Computed values

At the r²SCAN+rVV10 level, Pu$_2$URb$_3$Se$_6$ [C2/m, no. 12] shows a modulus of the U atomic spin moment with SO coupling of 2.44 μ_B, a modulus of the Pu atomic spin moment with SO coupling of 4.73 μ_B and a net spin moment μ$_S$ from a spin-orbit calculation of 12.58 μB per formula unit.
According to r2SCAN meta-GGA, IrSr$_2$O$_5$ [Pnma, no. 62] has a modulus of the Ir atomic spin moment with SO coupling of 0.97 μ_B.
At the r²SCAN+rVV10 level, Sn$_2$NpK$_3$Se$_6$ [C2/m, no. 12] shows a modulus of the Np atomic spin moment with SO coupling of 2.90 μ_B.
At the r²SCAN+U level, VBiSbO$_6$ [C2/c, no. 15] shows a modulus of the V atomic spin moment with SO coupling of 0.81 μ_B and a net spin moment μ$_S$ from a spin-orbit calculation of 1.00 μB per formula unit.
According to r2SCAN meta-GGA, Ru$_3$VTa$_2$ [Cmmm, no. 65] has a modulus of the V atomic spin moment with SO coupling of 0.48 μ_B.
According to r2SCAN meta-GGA, USc$_2$Li$_2$Se$_6$ [C2/m, no. 12] has a modulus of the U atomic spin moment with SO coupling of 1.84 μ_B.
At the r2SCAN meta-GGA level, AmCm$_3$V$_4$O$_{16}$ [C222, no. 21] shows a modulus of the Am atomic spin moment with SO coupling of 5.23 μ_B, a magnitude of the Cm spin magnetic moment with spin-orbit coupling of 6.26 μ_B and a net spin moment μ$_S$ from a spin-orbit calculation of 1.01 μB per formula unit.
At the r2SCAN meta-GGA level, Sn$_4$Pd$_2$Ce [Cmcm, no. 63] shows a modulus of the Ce atomic spin moment with SO coupling of 1.02 μ_B and a net spin moment μ$_S$ from a spin-orbit calculation of 1.10 μB per formula unit.
According to r²SCAN+rVV10, U$_2$PaCs$_3$Te$_6$ [C2/m, no. 12] has a modulus of the Pa atomic spin moment with SO coupling of 1.28 μ_B and a modulus of the U atomic spin moment with SO coupling of 2.65 μ_B.
At the r²SCAN+U level, MnCd$_2$PbO$_6$ [P2$_1$/c, no. 14] shows a modulus of the Mn atomic spin moment with SO coupling of 2.69 μ_B and a net spin moment μ$_S$ from a spin-orbit calculation of 3.00 μB per formula unit.
At the r2SCAN meta-GGA level, SnMgLa [P4/nmm, no. 129] shows a modulus of the La atomic spin moment with SO coupling of 0.32 μ_B and a net spin moment μ$_S$ from a spin-orbit calculation of 0.86 μB per formula unit.
According to r2SCAN meta-GGA, Sc$_6$PtO$_{12}$ [R$\bar{3}$, no. 148] has a modulus of the Pt atomic spin moment with SO coupling of 0.00 μ_B, a modulus of the O atomic spin moment with SO coupling of 0.00 μ_B and a net spin moment μ$_S$ from a spin-orbit calculation of 0.00 μB per formula unit.
According to r2SCAN meta-GGA, MnWV$_2$ [F$\bar{4}$3m, no. 216] has a modulus of the W atomic spin moment with SO coupling of 0.32 μ_B, a modulus of the Mn atomic spin moment with SO coupling of 1.49 μ_B and a net spin moment μ$_S$ from a spin-orbit calculation of 0.68 μB per formula unit.
According to r2SCAN meta-GGA, IrGd$_2$Ba$_3$O$_9$ [P$\bar{3}$m1, no. 164] has a modulus of the Gd atomic spin moment with SO coupling of 6.75 μ_B, a modulus of the Ir atomic spin moment with SO coupling of 1.10 μ_B and a net spin moment μ$_S$ from a spin-orbit calculation of 11.10 μB per formula unit.
At the r2SCAN meta-GGA level, BaZnCm2O5 [I4/mcm] shows a magnitude of the Cm spin magnetic moment with spin-orbit coupling of 6.13 μ_B.
At the r²SCAN+U level, FeYSbO$_6$ [P312, no. 149] shows a modulus of the Fe atomic spin moment with SO coupling of 3.38 μ_B and a net spin moment μ$_S$ from a spin-orbit calculation of 4.00 μB per formula unit.
According to r²SCAN+rVV10, NpScRb$_2$Se$_4$ [P2/m, no. 10] has a modulus of the Np atomic spin moment with SO coupling of 3.54 μ_B.
At the r2SCAN meta-GGA level, Pt$_3$Ni$_4$Mo [Immm, no. 71] shows a modulus of the Mo atomic spin moment with SO coupling of 0.15 μ_B and a net spin moment μ$_S$ from a spin-orbit calculation of 3.00 μB per formula unit.
According to r²SCAN+U, BiMnSbO6 [P42nm] has a modulus of the Mn atomic spin moment with SO coupling of 3.85 μ_B.
At the r²SCAN+rVV10 level, CrTe$_3$ [P2$_1$/c, no. 14] shows a modulus of the Cr atomic spin moment with SO coupling of 3.12 μ_B.
At the r²SCAN+U+rVV10 level, MnKICl$_2$ [P2$_1$/m, no. 11] shows a modulus of the Mn atomic spin moment with SO coupling of 4.33 μ_B.
At the r2SCAN meta-GGA level, AlPt$_4$Ni$_3$ [I4/mmm, no. 139] shows a modulus of the Pt atomic spin moment with SO coupling of 0.23 μ_B and a net spin moment μ$_S$ from a spin-orbit calculation of 3.18 μB per formula unit.
According to r²SCAN+rVV10, NpBaK$_2$S$_4$ [P2/m, no. 10] has a modulus of the Np atomic spin moment with SO coupling of 2.80 μ_B and a net spin moment μ$_S$ from a spin-orbit calculation of 2.87 μB per formula unit.
According to r²SCAN+U, PuAg$_2$K$_3$Br$_9$ [C2/m, no. 12] has a modulus of the Pu atomic spin moment with SO coupling of 4.22 μ_B and a net spin moment μ$_S$ from a spin-orbit calculation of 3.89 μB per formula unit.